Hg6SeSTe4 (Cm) | optB88-vdW | unit cell volume (Z = 2): 810.3 Å³
TiU<sub>2</sub>C<sub>2</sub> (Pm) | r2SCAN | unit cell volume (Z = 10): 695.5 Å³